Simulation summary

SevenNet-l3i5 (machine-learned potential) predicts that Cs3ErBr6 in Fm-3m has a unit cell volume (Z = 4) of 1905 Å³ and a volume per atom of 47.62 Å³. r2SCAN+D3(BJ)-ATM predicts that rutile TiO2 has a unit cell volume (Z = 2) of 62.07 Å³. CHGNet 0.3.0 (machine-learned potential) gives Gd2Ti2O7 in C2/m a unit cell volume of 342.7 Å³ and a number of atoms in the cell of 22. rev-vdW-DF2 predicts that BaRh2O6 in P-31m has a unit cell volume (Z = 1) of 131.8 Å³. PET-OMAD-S (machine-learned potential) predicts that Ag2In2Te3S in C2 has a unit cell volume of 488.1 Å³, a number of formula units Z of 2 and a volume per atom of 30.51 Å³. GAM predicts that LiHg2TlSe2S2 in C2 has a unit cell volume (Z = 2) of 461.9 Å³. r2SCAN+rVV10 gives BaAu2Zn2 in I4/mmm a unit cell volume of 223.8 Å³, a number of atoms in the cell of 10 and a volume per atom of 22.38 Å³. PBEsol predicts that tetragonal LaVO4 in I41/amd has a unit cell volume (24 atoms) of 359.1 Å³ and a volume per atom of 14.96 Å³.